Computed values

DFT (PBEsol) predicts that PdY in Cmcm, orthorhombic has a unit cell volume (8 atoms) of 172.6 Å³. DFT-LDA gives CuAu-ordered InGaP2 in P-4m2 a unit cell volume (4 atoms) of 88.00 Å³. HSE06 hybrid DFT gives SiO2 (silicon(IV) oxide) in I4/mcm, tetragonal a unit cell volume (Z = 4) of 167.4 Å³. N12 gives BaGa2GeMn in P4/mmm, tetragonal a unit cell volume of 100.1 Å³ and a number of formula units Z of 1. DFT-LDA predicts that Cu2In2HfSnO8 in Imm2 has a unit cell volume of 347.7 Å³ and a number of atoms in the cell of 28. r2SCAN meta-GGA predicts that Tb12Os5C15 in P-62m has a unit cell volume of 506.9 Å³ and a number of atoms in the cell of 32. r2SCAN meta-GGA predicts that BaReN2 in I-42d has a unit cell volume of 268.6 Å³, a number of atoms in the cell of 16 and a volume per atom of 16.79 Å³. MS-B86bl gives Ca2Ni3 in P-3m1, trigonal a unit cell volume (5 atoms) of 113.6 Å³ and a volume per atom of 22.71 Å³. vdW-DF-cx predicts that CaTi2O4-type magnesium chromite has a unit cell volume (28 atoms) of 258.4 Å³. r2SCAN meta-GGA gives SrSe in P63/mmc a unit cell volume of 125.2 Å³ and a number of formula units Z of 2. SOGGA gives LiCaRuGa3 in R3m a unit cell volume (hexagonal axes) of 307.7 Å³, a number of atoms in the cell of 18 and a volume per atom of 17.09 Å³. DFT (PBE) gives InHgO in Cmme a unit cell volume of 285.3 Å³ and a number of formula units Z of 4. DFT (PBEsol) gives As2K2Sn in Ibam, orthorhombic a unit cell volume of 666.5 Å³, a number of atoms in the cell of 20 and a volume per atom of 33.33 Å³. r2SCAN meta-GGA gives Fe3Ga4 in C2/m a unit cell volume of 575.4 Å³ and a number of formula units Z of 6. DFT (PBE) predicts that CdMgTe2 in P-4m2, tetragonal has a unit cell volume of 141.3 Å³ and a number of formula units Z of 1. DFT (PBEsol) gives Al2Mg3O8Si in Cm, monoclinic a unit cell volume (28 atoms) of 279.1 Å³ and a volume per atom of 9.969 Å³.